Simulation summary

When PuCuLaS4 (P-1) is calculated with DFT-r2SCAN, the valence band effective density of states N_v at 300 K is 2.7e+20 cm^-3, the separation of the two highest valence bands in the VBM spin channel is 0.02 eV and the E_VBM − E_VBM(opposite spin) is 0.35 eV.